DFT results

compound & system & functional & remark & N_unpaired (q = 0) & N_unpaired (q = -1) \\
\hline
BGO (Bi4Ge3O12) & aluminum substituting for germanium (AlGe) & r²SCAN with HSE06 band edges & further charges may be stable & 1 & 0.00 \\